## monolayer TiS3 on Ru(0001)
r2SCAN+rVV10 results
remark: the sheet didn't stay whole
unrelaxed work of separation: 2.917 J/m²
spacing: 2.156 Å
work function of the contact: 5.250 eV
change of vacuum level on adding the sheet: -0.313 eV

## monolayer HfS2 on ZrC(100)
r2SCAN+rVV10 results
unrelaxed work of separation: 0.648 J/m²
spacing: 2.983 Å
work function of the contact: 3.966 eV
change of vacuum level on adding the sheet: 1.088 eV

## TaSe2/MoSe2 monolayer
r2SCAN+rVV10 results
unrelaxed work of separation: 0.311 J/m²
spacing: 3.42 Å
work function of the contact: 5.61 eV
change of vacuum level on adding the sheet: -0.205 eV

## Ru(10-10)/HfSe2 monolayer
r2SCAN+rVV10 results
unrelaxed work of separation: 1.338 J/m²
spacing: 2.131 Å
work function of the contact: 4.894 eV
change of vacuum level on adding the sheet: -0.016 eV

## AuIn2(111)/Bi2Te3 monolayer
r2SCAN+rVV10 results
unrelaxed work of separation: 0.475 J/m²
spacing: 2.723 Å
work function of the contact: 4.202 eV
change of vacuum level on adding the sheet: 0.128 eV

## monolayer Sb2Te3 on NbS2
r2SCAN+rVV10 results
unrelaxed work of separation: 0.348 J/m²
spacing: 3.21 Å
work function of the contact: 6.29 eV
change of vacuum level on adding the sheet: -1.26 eV

## monolayer SnSe2 on HfN(100)
r2SCAN+rVV10 results
remark: the sheet didn't stay whole
unrelaxed work of separation: 2.939 J/m²
spacing: 2.573 Å
work function of the contact: 2.280 eV
change of vacuum level on adding the sheet: 2.770 eV

## monolayer MoSSe (Se side down) on V(100)
r2SCAN+rVV10 results
remark: the sheet didn't stay whole
unrelaxed work of separation: 3.41 J/m²
spacing: 2.05 Å
work function of the contact: 3.79 eV
change of vacuum level on adding the sheet: 1.64 eV

## monolayer PtS2 on ZrTe2
r2SCAN+rVV10 results
unrelaxed work of separation: 0.247 J/m²
spacing: 3.47 Å
work function of the contact: 5.037 eV
change of vacuum level on adding the sheet: 0.065 eV

## TiC(100)/Bi2Te3 monolayer
r2SCAN+rVV10 results
unrelaxed work of separation: 0.429 J/m²
spacing: 3.08 Å
work function of the contact: 4.61 eV
change of vacuum level on adding the sheet: -0.0314 eV

## Ru(11-20)/WSi2N4 monolayer
r2SCAN+rVV10 results
unrelaxed work of separation: 0.864 J/m²
spacing: 2.28 Å
work function of the contact: 4.438 eV
change of vacuum level on adding the sheet: -0.966 eV

## Fe(110)/MoSi2N4 monolayer
r2SCAN+rVV10 results
unrelaxed work of separation: 0.447 J/m²
spacing: 3.16 Å
work function of the contact: 4.81 eV
change of vacuum level on adding the sheet: -0.984 eV

## Co(10-10)/MoSi2N4 monolayer
r2SCAN+rVV10 results
unrelaxed work of separation: 0.588 J/m²
spacing: 2.46 Å
work function of the contact: 4.88 eV
change of vacuum level on adding the sheet: -1.34 eV

## Ru(0001)/antimonene monolayer
r2SCAN+rVV10 results
unrelaxed work of separation: 1.896 J/m²
spacing: 2.408 Å
work function of the contact: 5.119 eV
change of vacuum level on adding the sheet: -0.690 eV